Computed values

At the PBEsol level, L12 Pd3Au shows a cell volume V (4 atoms) of 60.56 Å³ and a volume per atom of 15.14 Å³.
At the mBEEF level, trigonal LaLuCu2O4 in P-3m1, No. 164 shows a cell volume V (8 atoms) of 131.0 Å³ and a volume per atom of 16.38 Å³.
At the r2SCAN level, triclinic ScCr2Zn in P1, No. 1 shows a cell volume V of 1297 Å³ and a number of formula units Z of 20.
According to rVV10, Sn2Ge2STe2Se in Pm has a cell volume V of 233.3 Å³, a number of formula units Z of 1 and a volume per atom of 29.16 Å³.